[r²SCAN+rVV10] monoclinic TaNi2S3 (tantalum nickel sulfide) in P2_1/m: d_interlayer (bulk) = 5.79 Å, shortest interlayer contact = 3.43 Å
[r²SCAN+rVV10] CoPtSe4 in P2/m: d_interlayer (bulk) = 5.01 Å, shortest interlayer contact = 3.17 Å